First-principles data

With r2SCAN+rVV10, we obtain for amorphous C95Si5 at 3.284 g/cm³ (remark: a learned potential made the glass; this method failed its lab check; its conductivities tend to be low) a κAF(300 K) of 2.11 W/m-K and a thermal diffusivity a (T = 300 K) of 1.02 mm²/s.

Calculations on C24H16CuF6O4 (space group P-1, #2) with r2SCAN+rVV10 yield a Cu 3d orbital occupancy per atom of 9.2, a copper 3d band centre (filled states only, valence band top at zero) of -2.36 eV, a H 1s orbital occupancy per atom of 0.7, a hydrogen 1s band centre (filled states only, valence band top at zero) of -5.66 eV, a C 2p orbital occupancy per atom of 2.6 and a carbon 2p band centre (filled states only, valence band top at zero) of -5.32 eV.

Calculations on the (100) surface of Ba9Ge4O (space group I4/m, #87) (terminated by Ge over Ba, from the bulk band edges) with DFT-HSE06 yield a surface ionization potential of 2.8 eV.

With DFT-PBEsol, we obtain for Ti2CoH2 (space group I4/mmm, #139) an elastic stiffness c13 of 136.3 GPa, an elastic stiffness c33 of 275.8 GPa, an elastic stiffness c44 of 75.54 GPa, a largest local magnetic moment (spin contribution) of 0.713 μ_B, a Hill-averaged Poisson ratio of 0.331 and a polycrystalline longitudinal sound velocity of 6.715 km s⁻¹.